Simulation summary

HSEsol gives orthorhombic Al1 K2 Na1 P2 (#72) a conventional cell volume of 591.1 Å³ and a number of formula units Z of 4. r2SCAN+U predicts that triclinic Cr1 O5 Ti2 (#2) has a conventional cell volume of 168.8 Å³ and a number of atoms in the cell of 16. r2SCAN+rVV10 predicts that LiH4BO4 (P2) has a conventional cell volume of 72.50 Å³ and a number of formula units Z of 1. EAM (force field) predicts that triclinic Al1 Cu1 (#2) has a conventional cell volume (10 atoms) of 134.4 Å³. DFT-LDA predicts that monoclinic Al2 As3 In8 P6 Sb1 (#6) has a conventional cell volume of 509.8 Å³ and a number of formula units Z of 1. r2SCAN+rVV10 gives Mg2HfTiO6 (R3) a conventional cell volume (hexagonal axes) of 320.1 Å³ and a number of formula units Z of 3. PBE+U predicts that cubic Mn3 Ni4 O12 Sn1 (#204) has a conventional cell volume (40 atoms) of 401.6 Å³. SevenNet-0 (machine-learned potential) gives monoclinic ordered Si$_{0.5}$Ge$_{2.5}$P$_{4}$ (#6) a conventional cell volume of 324.6 Å³ and a number of atoms in the cell of 14. WC gives monoclinic Na2 O4 Sb1 Y1 (#10) a conventional cell volume of 112.6 Å³ and a number of atoms in the cell of 8. DFT (PBEsol) gives tetragonal Ca1 Cr1 Rh2 (#123) a conventional cell volume of 63.38 Å³, a number of formula units Z of 1 and a volume per atom of 15.84 Å³. r2SCAN+rVV10 gives Sc2Ge2Se2S3 (P3m1) a conventional cell volume of 194.9 Å³ and a number of atoms in the cell of 9. r2SCAN meta-GGA gives LiAlTe2 (P3m1) a conventional cell volume of 121.7 Å³, a number of atoms in the cell of 4 and a volume per atom of 30.42 Å³.